Crystal  Symmetry  Method  Result
Co2Mn  I4/mcm  MACE-MPA-0 (machine-learned potential)  unit cell volume 134.0 Å³; number of formula units Z 4
V4ZnAlC2  P-6m2  r2SCAN+D3(BJ)  conventional cell volume 93.16 Å³; number of formula units Z 1
lithium hydroxychloride  Pnma  r2SCAN meta-GGA  unit-cell volume 294.8 Å³; number of atoms in the cell 20
SrMn2SiAs  I4mm  r2SCAN meta-GGA  unit cell volume (Z = 2) 200.4 Å³; volume per atom 20.04 Å³
TiTaIr2Co4  Pmm2  DFT (PBEsol)  volume of the conventional unit cell (8 atoms) 98.93 Å³; volume per atom 12.37 Å³
nevskite (bismuth monoselenide)  P-3m1  PBE+D3(BJ)  cell volume 347.9 Å³; number of formula units Z 6
NiCu5  R32  OFR2  conventional cell volume (hexagonal axes) 200.3 Å³; number of formula units Z 3
NaPbAs  P63mc  r2SCAN+rVV10  cell volume 167.5 Å³; number of formula units Z 2